Simulation summary

Na$_3$GdO$_3$ (space group #221)
functional: hybrid DFT (HSE06)
formation energy: -2.09 eV/atom

NaN3 (space group R-3m), at 6 GPa
functional: DFT (r2SCAN)
volume: 12.2 Å³/atom